DFT results

We ran PET-OMat-S (machine-learned potential) on Ag9Au in P4/mmm and found that its energy of formation is 0.0 eV/atom.

We ran DFT (r2SCAN) on Ba2Pd5Sn3 in Ibam and found that its electrons per atom (filled shells, Ba 5p) is 6.0, its band centre from the Fermi level (filled shells, Ba 5p) is -13.48 eV, its electrons per atom (filled shells, Pd 4d) is 9.5, its band centre from the Fermi level (filled shells, Pd 4d) is -2.84 eV, its electrons per atom (filled shells, Sn 5s) is 1.5 and its band centre from the Fermi level (filled shells, Sn 5s) is -7.52 eV.